r²SCAN run on ErCo3Si2 in Imma finished: CIE L* = 75, a* (CIELAB colour) = 3, CIELAB b* = 5, C*ab = 6
r²SCAN+rVV10 run on Cr1 Pd1 Se3 in P2_1/m (remark: the magnetic order is undecided) finished: net spin moment = 0.15 μB per atom
r²SCAN run on Ce2 O1 Se2 in Ibam finished: volume = 23.7 Å³ per atom
r²SCAN+rVV10 run on Bi4 Ho1 Pa1 Sr2 in P2/m finished: volume = 34.5 Å³ per atom
GGA-PBEsol run on La1 O12 Sc2 Y5 in P1, at 3 GPa finished: median photon energy of the optical transitions = 8.549 eV
GGA-PBEsol run on Fe1 Ni1 P1 in P4/nmm (remark: without LO-TO splitting) finished: highest optical phonon frequency at Γ = 466 1/cm
r²SCAN run on B6 Nb1 Ti2 in R-3m finished: net spin moment = 0.00 μB per atom
r²SCAN+U run on Co1 F6 Fe1 Rb1 in P-1 finished: energy above hull (E_hull) = 12 meV per atom, ρ_calc = 3.72 g/cm3
r²SCAN run on Ba4 O8 Rh1 Sb1 in Cmmm finished: energy spacing of the two uppermost valence bands = 0.00 eV
r²SCAN run on amorphous Zr0.8Ti0.2O2 on GaN (remark: a learned potential made the glass) finished: dielectric film density = 4.860 g/cm3, ion-clamped dielectric constant of the insulator = 4.546
r²SCAN run on Mn1 Si2 Y1 in Cmcm finished: average Bader charge of Y = 1.64 e, average Bader charge of Mn = 0.11 e, average Bader charge of Si = -0.87 e
r²SCAN run on Ba2 In1 Se5 Y1 in Cmc2_1 finished: a-axis lattice thermal conductivity at 300 K (r2SCAN, phonon BTE) = 2.60 W/m-K, κL along b at 300 K (r2SCAN, phonon BTE) = 0.84 W/m-K, c-axis phonon thermal conductivity κph at T = 300 K (Boltzmann transport equation, r²SCAN meta-GGA) = 1.13 W/m-K, Λ50 at 300 K (phonon BTE, r2SCAN) = 20.0 nm, κL (avg., isotopically pure, 300 K, r2SCAN-BTE) = 1.54 W/m-K, 4-phonon to total scattering rate ratio for heat-carrying modes (phonon BTE, r2SCAN, 300 K) = 7.5 %
r²SCAN+rVV10 run on Au2 Ca1 Ge1 Se4 in I222 (remark: has imaginary modes; without LO-TO splitting) finished: highest optical phonon frequency at Γ = 276 1/cm
r²SCAN+rVV10 run on B1 Pd1 Ti1 in P-3m1 finished: electronic DOS in a window of about ±0.2 eV centered on the Fermi energy = 0.365 states/eV per atom
r²SCAN run on C1 Ir1 Ru2 Y1 in P4/mmm finished: abs. cross section per particle volume (small sphere in water, 400–700 nm) = 9.3 μm²/μm³, abs. cross section per particle volume (small sphere in water, 700–1350 nm) = 5.7 μm²/μm³
r²SCAN+U run on F10 Fr4 Np1 in I4/m finished: spin splitting between the valence band edges = 0.03 eV, conduction band edge splitting ΔEc between spin channels = 0.87 eV